orthorhombic Al3Ni3ScZr2 (space group No. 38) | r²SCAN | interband imaginary permittivity ε″ at 3 eV: 17 | interband imaginary permittivity ε″ at 5 eV: 8.3
orthorhombic Ge3La2Rh4 (space group No. 64) | r²SCAN | interband imaginary permittivity ε″ at 3 eV: 14 | interband imaginary permittivity ε″ at 5 eV: 10
tetragonal AgPt6W (space group No. 123) | r²SCAN | interband imaginary permittivity ε″ at 3 eV: 19 | interband imaginary permittivity ε″ at 5 eV: 6.7
YScO2 (space group R-3m) | r²SCAN | interband imaginary permittivity ε″ at 0.5 eV: 27 | interband imaginary permittivity ε″ at 0.75 eV: 15 | interband imaginary permittivity ε″ at 1 eV: 12 | interband imaginary permittivity ε″ at 1.25 eV: 11 | interband imaginary permittivity ε″ at 1.5 eV: 13 | interband imaginary permittivity ε″ at 2 eV: 6.0
monoclinic Ca2GaGe3 (space group No. 8) | r²SCAN | interband imaginary permittivity ε″ at 3 eV: 18 | interband imaginary permittivity ε″ at 5 eV: 6.1
tetragonal AuBi2Sn (space group No. 129) | r2SCAN+rVV10 | interband imaginary permittivity ε″ at 0.5 eV: 69 | interband imaginary permittivity ε″ at 0.75 eV: 58 | interband imaginary permittivity ε″ at 1 eV: 47 | interband imaginary permittivity ε″ at 1.25 eV: 38 | interband imaginary permittivity ε″ at 1.5 eV: 30 | interband imaginary permittivity ε″ at 2 eV: 25
Zr3Ti4 (space group P63/m) | r²SCAN | interband imaginary permittivity ε″ at 0.5 eV: 68 | interband imaginary permittivity ε″ at 0.75 eV: 65 | interband imaginary permittivity ε″ at 1 eV: 52 | interband imaginary permittivity ε″ at 1.25 eV: 43 | interband imaginary permittivity ε″ at 1.5 eV: 34 | interband imaginary permittivity ε″ at 2 eV: 28
monoclinic AgSr2Zn3 (space group No. 8) | r²SCAN | interband imaginary permittivity ε″ at 0.5 eV: 93 | interband imaginary permittivity ε″ at 0.75 eV: 53 | interband imaginary permittivity ε″ at 1 eV: 35 | interband imaginary permittivity ε″ at 1.25 eV: 25 | interband imaginary permittivity ε″ at 1.5 eV: 20 | interband imaginary permittivity ε″ at 2 eV: 16
rhombohedral CaIn2N2 (space group No. 166) | r²SCAN | interband imaginary permittivity ε″ at 3 eV: 5.8 | interband imaginary permittivity ε″ at 5 eV: 11
Ba2Mg4Ge3Si (space group P-4m2) | r²SCAN | interband imaginary permittivity ε″ at 0.5 eV: 23 | interband imaginary permittivity ε″ at 0.75 eV: 11 | interband imaginary permittivity ε″ at 1 eV: 6.8 | interband imaginary permittivity ε″ at 1.25 eV: 5.1 | interband imaginary permittivity ε″ at 1.5 eV: 5.2 | interband imaginary permittivity ε″ at 2 eV: 9.7
tetragonal As2Gd2O2VZn (space group No. 115) | r²SCAN | interband imaginary permittivity ε″ at 3 eV: 6.0 | interband imaginary permittivity ε″ at 5 eV: 8.7
V4SnGeN2 (space group P-6m2) | r²SCAN | interband imaginary permittivity ε″ at 0.5 eV: 32 | interband imaginary permittivity ε″ at 0.75 eV: 49 | interband imaginary permittivity ε″ at 1 eV: 50 | interband imaginary permittivity ε″ at 1.25 eV: 31 | interband imaginary permittivity ε″ at 1.5 eV: 25 | interband imaginary permittivity ε″ at 2 eV: 16
orthorhombic Au2Ga6Pt (space group No. 71) | r²SCAN | interband imaginary permittivity ε″ at 0.5 eV: 53 | interband imaginary permittivity ε″ at 0.75 eV: 38 | interband imaginary permittivity ε″ at 1 eV: 27 | interband imaginary permittivity ε″ at 1.25 eV: 20 | interband imaginary permittivity ε″ at 1.5 eV: 14 | interband imaginary permittivity ε″ at 2 eV: 11
YPtGe2 (space group Immm) | r²SCAN | interband imaginary permittivity ε″ at 3 eV: 15 | interband imaginary permittivity ε″ at 5 eV: 9.6
tetragonal Fe2Ge2U (space group No. 139) | r²SCAN | interband imaginary permittivity ε″ at 3 eV: 12 | interband imaginary permittivity ε″ at 5 eV: 8.9
La2PdPtCu (space group P21/m) | r²SCAN | interband imaginary permittivity ε″ at 3 eV: 13 | interband imaginary permittivity ε″ at 5 eV: 8.0
MgPd5Au6 (space group Immm) | r²SCAN | interband imaginary permittivity ε″ at 0.5 eV: 53 | interband imaginary permittivity ε″ at 0.75 eV: 25 | interband imaginary permittivity ε″ at 1 eV: 22 | interband imaginary permittivity ε″ at 1.25 eV: 23 | interband imaginary permittivity ε″ at 1.5 eV: 20 | interband imaginary permittivity ε″ at 2 eV: 16
rhombohedral Cd2Li4Sn (space group No. 166) | r²SCAN | interband imaginary permittivity ε″ at 3 eV: 15 | interband imaginary permittivity ε″ at 5 eV: 3.8
orthorhombic Au10LaSr (space group No. 47) | r²SCAN | interband imaginary permittivity ε″ at 0.5 eV: 78 | interband imaginary permittivity ε″ at 0.75 eV: 43 | interband imaginary permittivity ε″ at 1 eV: 21 | interband imaginary permittivity ε″ at 1.25 eV: 14 | interband imaginary permittivity ε″ at 1.5 eV: 12 | interband imaginary permittivity ε″ at 2 eV: 10
Ca2PtGe2Si (space group Fmmm) | r²SCAN | interband imaginary permittivity ε″ at 3 eV: 12 | interband imaginary permittivity ε″ at 5 eV: 6.2
tetragonal As3BaNi4 (space group No. 123) | r²SCAN | interband imaginary permittivity ε″ at 3 eV: 6.5 | interband imaginary permittivity ε″ at 5 eV: 6.4
orthorhombic Sc2Zn3Zr3 (space group No. 71) | r²SCAN | interband imaginary permittivity ε″ at 3 eV: 15 | interband imaginary permittivity ε″ at 5 eV: 6.2
orthorhombic BaBiSn2Sr (space group No. 44) | r2SCAN+rVV10 | interband imaginary permittivity ε″ at 0.5 eV: 8.3 | interband imaginary permittivity ε″ at 0.75 eV: 10 | interband imaginary permittivity ε″ at 1 eV: 13 | interband imaginary permittivity ε″ at 1.25 eV: 15 | interband imaginary permittivity ε″ at 1.5 eV: 14 | interband imaginary permittivity ε″ at 2 eV: 13
tetragonal AuLa2Pd4Sb3 (space group No. 115) | r²SCAN | interband imaginary permittivity ε″ at 3 eV: 11 | interband imaginary permittivity ε″ at 5 eV: 7.2